| Formula | Space group | Method | Remark | Result |
|---|---|---|---|---|
| Mg7Se6Te | R3m | HSE06 | - | cell volume (hexagonal axes) 1149 Å³; number of formula units Z 3; volume per atom 27.35 Å³ |
| YV2Co2 | I4/mmm, No. 139 | MACE-MPA-0 (machine-learned potential) | doubtful: it relaxed to a cell whose proportions differ from the given one's by over 8% | cell volume V (Z = 2) 157.3 Å³ |
| Hg2PCl | R3m | PBEsol | - | volume of the conventional unit cell (hexagonal axes, Z = 3) 334.1 Å³ |
| AgGaS2 | P-4m2, No. 115 | HSE06 | - | unit cell volume 86.77 Å³; number of formula units Z 1 |
| Ga3AlO6 | Cm, No. 8 | GFN1-xTB (tight binding) | - | unit cell volume 221.1 Å³; number of formula units Z 2 |
| Ba4SSe3 | Cmmm | r2SCAN | - | unit cell volume 573.0 Å³; number of formula units Z 2 |
| Mg2Zn5O7 | R3m, No. 160 | PBE | - | cell volume (hexagonal axes, 42 atoms) 517.8 Å³ |
| MoIr2 | Cmcm | SevenNet-l3i5 (machine-learned potential) | - | unit cell volume 179.5 Å³; number of formula units Z 4 |